DFT results

NaSrInCl6 [P-31c] by r²SCAN+rVV10 shifted to the HSE06 gap → refractive index at 589 nm (across c) 1.74, refractive index at 589 nm (along c) 1.72
KPdPuS3 [Cmcm] by r²SCAN shifted to the HSE06 gap → refractive index at 589 nm (along a) 2.71, refractive index at 589 nm (along b) 2.51, refractive index at 589 nm (along c) 2.89
Zn2SnGeN4 [Pmn2_1] by r²SCAN shifted to the HSE06 gap → refractive index at 589 nm (along a) 2.61, refractive index at 589 nm (along b) 2.59, refractive index at 589 nm (along c) 2.63
Cs2CaTe2 [Ibam] by r²SCAN+rVV10 shifted to the HSE06 gap → refractive index at 589 nm (along a) 2.10, refractive index at 589 nm (along b) 2.08, refractive index at 589 nm (along c) 2.12
C11H12Cl2 [P-1] by r²SCAN+rVV10 shifted to the HSE06 gap → refractive index at 589 nm (at 59° from b) 1.65, refractive index at 589 nm (at 31° from a) 1.68, refractive index at 589 nm (at 41° from c) 1.71
YAuGeS3 [Cmcm] by r²SCAN shifted to the HSE06 gap → refractive index at 589 nm (along a) 3.61, refractive index at 589 nm (along b) 3.98, refractive index at 589 nm (along c) 4.05
Tl2CdNpCl8 [P2/m] by r²SCAN+rVV10 shifted to the HSE06 gap → refractive index at 589 nm (at 35° from a) 1.88, refractive index at 589 nm (along b) 1.94, refractive index at 589 nm (at 36° from c) 2.03
C14H18Cl2N6O6Pd [P-1] by r²SCAN+rVV10 shifted to the HSE06 gap → refractive index at 589 nm (at 37° from c) 1.69, refractive index at 589 nm (at 26° from a) 1.82, refractive index at 589 nm (at 40° from b) 1.99
BaHf4(PO4)6 [R-3] by r²SCAN shifted to the HSE06 gap → refractive index at 589 nm (across c) 1.66, refractive index at 589 nm (along c) 1.68
Ba3AgSi2O8 [C2/m] by r²SCAN shifted to the HSE06 gap → refractive index at 589 nm (along a) 2.06, refractive index at 589 nm (along b) 1.90, refractive index at 589 nm (perpendicular to the ab plane) 2.88
Li2Cd3(SeO3)4 [P-1] by r²SCAN shifted to the HSE06 gap → refractive index at 589 nm (at 25° from a) 1.81, refractive index at 589 nm (nearly perpendicular to the ac plane) 1.86, refractive index at 589 nm (at 22° from c) 1.87
Li2NiZrO4 [I-4m2] by r²SCAN+U shifted to the HSE06 gap → refractive index at 589 nm (across c) 2.04, refractive index at 589 nm (along c) 2.06
C8H7O2RbTe [P2_1/c] by r²SCAN+rVV10 shifted to the HSE06 gap → refractive index at 589 nm (at 16° from a) 1.80, refractive index at 589 nm (at 10° from c) 2.00, refractive index at 589 nm (along b) 2.20
Ga27As25N2 [P1] by r²SCAN shifted to the HSE06 gap → refractive index at 589 nm (at 23° from c) 3.62, refractive index at 589 nm (at 28° from a) 3.72, refractive index at 589 nm (at 40° from b) 3.83
BaY2MgO5 [Immm] by r²SCAN shifted to the HSE06 gap → refractive index at 589 nm (along a) 1.96, refractive index at 589 nm (along b) 1.98, refractive index at 589 nm (along c) 1.98
Cr3Ti(PO4)6 [P1] by r²SCAN+U shifted to the HSE06 gap → refractive index at 589 nm (at 8° from a) 1.40, refractive index at 589 nm (at 25° from b) 1.56, refractive index at 589 nm (nearly perpendicular to the ab plane) 1.74